{"compound": "delafossite CuFeO2", "space_group": "R-3m", "system": "start: r²SCAN", "method": "G₀W₀@r2SCAN", "CBM exchange splitting ΔEex (G₀W₀/r²SCAN) [eV]": 0.00, "exchange splitting of the valence band maximum from G₀W₀ on top of r²SCAN [eV]": 0.00}